Simulation summary

sodium nitrite (Imm2)
functional: BLYP
ΔE_f: -0.86 eV per atom
lab value: formation enthalpy -85.9 kcal/mol (298 K)

GaSi2C4P (I-42m)
functional: r2SCAN
ΔE_f: -0.11 eV per atom

Mg2Cd2ZnSe5 (Imm2)
functional: vdW-DF3-opt2
ΔE_f: -0.86 eV per atom

InWO4 (P21/c)
functional: r2SCAN+U
ΔE_f: -2.04 eV per atom

Sc4GaSnO (Cmcm)
functional: r2SCAN
ΔE_f: -1.38 eV per atom

Ag4InSb (F-43m)
functional: r2SCAN
ΔE_f: 0.09 eV per atom

Ba3Au2 (R-3m)
functional: r2SCAN+rVV10
ΔE_f: -0.59 eV per atom

Na2Ni2NpSe4 (P-1)
functional: r2SCAN
ΔE_f: -1.08 eV per atom

ordered NaBr0.5I0.5 (Imma)
functional: r2SCAN
ΔE_f: -1.74 eV per atom

Ge3S4Te2 (P-3m1)
functional: mBEEF
remark: doubtful: it includes the strain energy of another functional's geometry
ΔE_f: -0.04 eV per atom

BeCd3Se2Te2 (Pmm2)
functional: AM05
ΔE_f: -0.44 eV per atom

Ba2Cu3O4Cl2 (I4/mmm)
functional: LAK
ΔE_f: -1.90 eV per atom

Ca2(SO4)(OH)2 (C2/c)
functional: r2SCAN
ΔE_f: -2.21 eV per atom

Pr5Fe2O12 (C2/m)
functional: r2SCAN+U
ΔE_f: -2.87 eV per atom

SrPdCd4 (P-6m2)
functional: HSE06
ΔE_f: -0.39 eV per atom

Na2SO3 (P-3)
functional: HSE06
ΔE_f: -1.71 eV per atom
lab value: formation enthalpy -1091 kJ/mol (298 K)

Cs6Ag3AuI2 (I4mm)
functional: LDA
remark: doubtful: it includes the strain energy of another functional's geometry
ΔE_f: -0.51 eV per atom

CaScAs (P4/nmm)
functional: r2SCAN
ΔE_f: -1.08 eV per atom

Sc2AuCuGe2 (P3m1)
functional: vdW-DF3-opt2
ΔE_f: -0.72 eV per atom

cubic K2LiAlF6 (Fm-3m)
functional: r2SCAN
ΔE_f: -3.49 eV per atom

K2ThSb2 (P-3m1)
functional: PET-OMat-S (machine-learned potential)
ΔE_f: -0.55 eV per atom

CaGaGe (P63/mmc)
functional: r2SCAN
ΔE_f: -0.62 eV per atom

RbFe2F6 (Pnma)
functional: r2SCAN+U
ΔE_f: -2.75 eV per atom

ordered Cs0.5Rb0.5CuH2 (F-43m)
functional: HSE06
ΔE_f: -0.11 eV per atom

NbRhGe (Pnma)
functional: r2SCAN
ΔE_f: -0.67 eV per atom

GeSn2S6 (R-3)
functional: r2SCAN+rVV10
remark: doubtful: it includes the strain energy of another functional's geometry
ΔE_f: -0.50 eV per atom

LuBiS3 (Pnma)
functional: r2SCAN
ΔE_f: -1.35 eV per atom

Ca2Pd2Al (Immm)
functional: r2SCAN
ΔE_f: -0.78 eV per atom

ZrV2C2 (Immm)
functional: PBEsol
ΔE_f: -0.71 eV per atom

SrZnPdF6 (P312)
functional: r2SCAN
ΔE_f: -2.71 eV per atom

Al3.467Sb0.533C3 (R-3m), disordered solid solution
functional: r2SCAN
remark: The cell didn't keep the structure that is given, since its atoms moved up to 1.2 Å from their sites, so its values are those of a distorted form
ΔE_f: 0.09 eV per atom

Rh8Sn (I4/mmm)
functional: r2SCAN
ΔE_f: -0.07 eV per atom